Formula  Space group  Functional  Result
tetragonal SrNi2Sb2  I4/mmm  r²SCAN  formation energy per atom -0.56 eV/atom
rhombohedral Mg3InGaO6  R3m  HSE  computed Eg (direct) 3.89 eV; bandgap calculated with spin–orbit coupling (SOC) 3.79 eV
tetragonal TaNb2Ru  P4/mmm  r²SCAN  volume-normalised absorption cross-section of a small spherical particle in water over 400–700 nm 10 μm²/μm³; volume-normalised absorption cross-section of a small spherical particle in water over 700–1350 nm 2.9 μm²/μm³
orthorhombic FeSeS  Pmn21  r²SCAN  Fe-projected mean phonon frequency 274 cm-1; Se-projected mean phonon frequency 207 cm-1; S-projected mean phonon frequency 323 cm-1